{"formula": "K2Mg(H2P2O7)2·2H2O", "sg": "P-1", "case": "holes", "xc": "HSE06 + SOC", "remark": "The holes are so heavy that they may hop rather than move in bands, which the calculation assumes", "thermoelectric power (TEP) at 900 K with doping of 1e+18 per cubic centimetre [μV K⁻¹]": 823, "thermoelectric power (TEP) at 900 K with doping of 1e+19 per cubic centimetre [μV K⁻¹]": 624, "thermoelectric power (TEP) at 900 K with doping of 1e+20 per cubic centimetre [μV K⁻¹]": 426, "thermoelectric power (TEP) at 900 K with doping of 1e+21 per cubic centimetre [μV K⁻¹]": 224}
{"formula": "sapphire (Al2O3)", "case": "Hf dopant on an Al site complexed with a Hf dopant on an Al site", "xc": "PBE0", "remark": "some electrons of Hf_Al–Hf_Al(-3) may be the host's own", "(2−/3−) CTL above the VBM [eV]": 8.22}
{"formula": "FeO", "sg": "#15", "xc": "r2SCAN+U (on a learned potential's structures, which DFT didn't relax again where its forces were small, with any size correction from that potential's own relaxations)", "diffusion barrier of interstitial hydrogen along the most favourable path [eV]": 0.397}
{"formula": "BaAuSi", "sg": "#198", "xc": "r2SCAN meta-GGA", "CIELAB lightness L*": 71, "CIE 1976 a* coordinate": 2, "b*": 0.00, "chroma (C*_ab)": 2}
{"formula": "La2IrAg", "sg": "#11", "case": "La diffusing interstitially, path: the easiest", "xc": "r2SCAN on a learned potential's paths", "activation barrier for hopping [eV]": 0.49}
{"formula": "α-CaF2(110) surface", "case": "a half-occupied layer of CaF2 termination above CaF2", "experiment": "CaF2 (Fm-3m): surface energy 0.45 J/m² (experimental)", "xc": "r2SCAN meta-GGA", "surface energy [J/m²]": 0.66}
{"formula": "Ca5Al", "sg": "#12", "xc": "r2SCAN meta-GGA", "electron occupation of the 3p subshell per aluminum atom": 3.4, "occupied Al 3p band centre relative to E_F [eV]": -1.28}
{"formula": "Sr3Ce2UAs6", "sg": "#12", "xc": "r2SCAN+rVV10", "As 4p projected DOS at the Fermi level (states/eV per As atom)": 0.010}
{"formula": "RhSb2", "sg": "#58", "xc": "r2SCAN meta-GGA", "heat of formation [eV/atom]": -0.48}
{"formula": "Na2Co(SeO4)2·2H2O", "sg": "#2", "case": "temp. 300 K", "xc": "r2SCAN+U", "cubic force at classical thermal amplitudes (% of harmonic)": 18, "percent 4-phonon contribution to τ⁻¹ of heat-carrying phonons": 23}
{"formula": "monoclinic CaGe2O5", "xc": "r2SCAN meta-GGA", "Ge–neighbour distance averaged over the 4 closest atoms [Å]": 1.816}
{"formula": "BiSb3As6", "sg": "#160", "xc": "HSE06+D3", "volumetric mass density [g/cm^3]": 7.19, "energy relative to competing phases [meV atom⁻¹]": 23}
{"formula": "YPt3 (100) on Te (10-10)", "xc": "r2SCAN+rVV10 with HSE06 band edges", "remark": "this method failed a lab check: a barrier's change between two metals on one substrate", "n-type Schottky barrier height [eV]": 0.44, "p-type Schottky barrier height [eV]": -0.03}
{"formula": "tetragonal CuCr2O4", "sg": "#141", "case": "temperature: 300", "xc": "Boltzmann equation in the hybrid HSE06", "remark": "without scattering by spins", "mean phonon thermal conductivity at 300 K from Boltzmann transport with the HSE06 hybrid functional [W/(m·K)]": 7.12, "lattice thermal conductivity along the least conductive direction at 300 K (BTE, HSE06) [W/(m·K)]": 6.05, "ratio of largest to smallest principal lattice thermal conductivity at 300 K from the phonon Boltzmann equation at the HSE06 level": 1.27}
{"formula": "RbO2Cl", "sg": "#63", "case": "lattice fixed to that of KO2Cl", "xc": "DFT (PBEsol)", "remark": "without LO-TO splitting", "highest Γ-point phonon frequency [cm-1]": 830}
{"formula": "BaYb6Si7O24", "sg": "#11", "xc": "r2SCAN meta-GGA", "formation energy relative to the convex hull [meV atom⁻¹]": 0.0, "atomisation energy per atom [eV/atom]": 6.33, "volumetric mass density [g/cm^3]": 5.93, "SOC-corrected formation energy [eV/atom]": -3.318}
{"formula": "GaTaO4", "sg": "Cmmm", "xc": "r2SCAN meta-GGA", "electron–LO-phonon coupling constant α_e": 2.23, "stabilisation energy of the electron polaron [meV]": 174, "electron polaron effective mass [m0]": 1.1, "hole polaron coupling constant (Froehlich alpha)": 3.48, "hole-polaron binding energy E_b [meV]": 276, "polaron-renormalized hole effective mass [m0]": 3.9}
{"formula": "Sc3Ru2Rh", "sg": "#123", "xc": "r2SCAN meta-GGA", "imaginary part of the interband dielectric function at 0.5 eV": 51, "imaginary part of the interband dielectric function at 0.75 eV": 21, "imaginary part of the interband dielectric function at 1 eV": 12, "imaginary part of the interband dielectric function at 1.25 eV": 7.9, "imaginary part of the interband dielectric function at 1.5 eV": 6.3, "imaginary part of the interband dielectric function at 2 eV": 9.8}
{"formula": "BaCu3Ga", "sg": "#74", "xc": "r2SCAN meta-GGA", "principal component of the electric field gradient at the barium site [×10²¹ V/m²]": -5.73, "electric field gradient asymmetry η at the barium nucleus": 0.07, "magnitude of the Ba quadrupole coupling constant [MHz]": 32.7, "maximum barium nuclear quadrupole resonance (NQR) frequency [MHz]": 16.4, "principal component of the electric field gradient at the gallium site [×10²¹ V/m²]": 5.25, "electric field gradient asymmetry η at the gallium nucleus": 0.60}
{"formula": "La2MgPd4Si3", "sg": "#115", "xc": "r2SCAN meta-GGA", "compression modulus [GPa]": 115}
{"formula": "LuCuO2", "sg": "#166", "xc": "r2SCAN meta-GGA", "shortest Cu–O distance [Å]": 1.82, "shortest Lu–O distance [Å]": 2.23}
{"formula": "SrAlO(BO3)", "sg": "Pccn", "case": "electrons", "xc": "r2SCAN + SOC", "thermoelectric power (TEP) at 900 K with doping of 1e+18 per cubic centimetre [μV K⁻¹]": -552, "thermoelectric power (TEP) at 900 K with doping of 1e+19 per cubic centimetre [μV K⁻¹]": -355, "thermoelectric power (TEP) at 900 K with doping of 1e+20 per cubic centimetre [μV K⁻¹]": -170}
{"formula": "Cu3Au(111) on TaN-ended Ta2N(−12−11) (ε-Fe2N structure)", "xc": "r2SCAN+rVV10", "work of interfacial separation per unit area [J/m²]": 3.14, "work of adhesion (limited to the metal's work of cohesion) [J/m²]": 3.14, "angle of contact [degrees]": 21.8, "interfacial distance [Å]": 2.14}
{"formula": "a-Se0.53S0.24Ge0.23", "xc": "r2SCAN+rVV10", "remark": "a learned potential made the glass", "high-frequency dielectric constant": 5.68, "static dielectric constant": 7.21}
{"formula": "CdGeBi2", "sg": "#122", "xc": "r2SCAN+rVV10", "heat of formation [eV/atom]": 0.17}
{"formula": "Hf3VS8", "sg": "#12", "xc": "r2SCAN+rVV10", "magnetization [T]": 0.044, "P(E_F) [%]": 95}
{"formula": "AgZnGaSe3", "sg": "#8", "case": "conduction electrons", "xc": "r2SCAN + SOC", "remark": "The undoped crystal's own electrons and holes change the coefficient by 10 μV/K or more up to 10¹⁸ per cm³ at 900 K, and the second set's often at heavier doping and lower temperature too. Those values hang on the gap, and on giving electrons and holes the same relaxation time. r2SCAN usually makes a gap too narrow. HSE06 gives these bands a gap of 1.14 eV", "(S²σ/τ)_max at T = 900 K subject to abs(S) ≥ 100 μV/K [×10¹⁰ W/(m K² s)]": 6.4}
{"formula": "Ti2Ru5Al3", "sg": "#10", "xc": "DFT (PBEsol)", "compression modulus [GPa]": 226}
{"formula": "C4H12AlF5N10", "sg": "#43", "xc": "r2SCAN+rVV10", "avg. Bader vol. (Al) [Å³]": 3.0, "avg. Bader vol. (C) [Å³]": 4.6, "avg. Bader vol. (N) [Å³]": 15.0, "avg. Bader vol. (H) [Å³]": 2.5, "avg. Bader vol. (F) [Å³]": 14.6}
{"formula": "ordered Mg0.25Cd0.25Hg0.5Te", "sg": "#121", "xc": "optB88-vdW", "heat of formation [eV/atom]": -0.41}
{"formula": "KNaO", "sg": "P3m1", "xc": "r2SCAN meta-GGA", "remark": "doubtful: it relaxed to a cell whose proportions differ from the given one's by over 8%", "volume [Å³ per atom]": 18.4}
{"formula": "Y2MnPdC", "sg": "#123", "xc": "r2SCAN meta-GGA", "total magnetic moment per atom [μB/atom]": 0.00}